V3WS4Te4 [No. 187]
functional: r2SCAN+D3(BJ)
volume of the unit cell (Z = 1): 254.3 Å³

CdGeTeO6 [No. 163]
functional: MACE-MPA-0 (machine-learned potential)
volume of the unit cell (18 atoms): 224.4 Å³
volume per atom: 12.47 Å³

WC-type NbN [No. 187]
functional: HSE06
volume of the unit cell (Z = 1): 21.32 Å³
volume per atom: 10.66 Å³

WOI2 [No. 64]
functional: r2SCAN+rVV10
volume of the unit cell (96 atoms): 2981 Å³